{"formula": "TaNbC2", "sg": "P-6m2", "xc": "r²SCAN", "conventional cell volume (4 atoms) [Å³]": 44.60}
{"formula": "NbSn2", "sg": "Fddd", "xc": "r²SCAN", "unit cell volume [Å³]": 1081, "number of atoms in the cell": 48, "volume per atom [Å³]": 22.52}
{"formula": "RbAg2VS4", "sg": "I-42m", "xc": "r²SCAN+rVV10", "cell volume (16 atoms) [Å³]": 375.7}
{"formula": "Pd3Al", "sg": "R-3m", "xc": "HSE", "conventional cell volume (hexagonal axes) [Å³]": 174.3, "number of atoms in the cell": 12}
{"formula": "HgPbF6", "sg": "R-3", "xc": "GGA-PBEsol", "remark": "doubtful", "unit cell volume (hexagonal axes, Z = 3) [Å³]": 400.4}
{"formula": "Cd7Zn8SnTe12Se4", "sg": "P1", "xc": "HSEsol", "unit cell volume (Z = 1) [Å³]": 946.2}
{"formula": "Li2TaNbO6", "sg": "Amm2", "xc": "MACE-MPA-0 (machine-learned potential)", "cell volume [Å³]": 293.8, "number of atoms in the cell": 20}
{"formula": "TiNbCu", "sg": "P4/nmm", "xc": "optPBE-vdW", "unit-cell volume (6 atoms) [Å³]": 94.82}
{"formula": "BaHfS3", "sg": "P63/mmc", "xc": "r²SCAN", "unit cell volume [Å³]": 254.9, "number of formula units Z": 2}
{"formula": "Zr3CoNi2Al3", "sg": "P-62m", "xc": "HSE", "unit cell volume (9 atoms) [Å³]": 140.8}
{"formula": "InGa5P6", "sg": "R3", "xc": "SevenNet-0 (machine-learned potential)", "cell volume (hexagonal axes) [Å³]": 780.6, "number of formula units Z": 3, "volume per atom [Å³]": 21.68}
{"formula": "Heusler Rh2CuSn", "xc": "rMS-RPBEl", "unit-cell volume [Å³]": 233.2, "number of formula units Z": 4}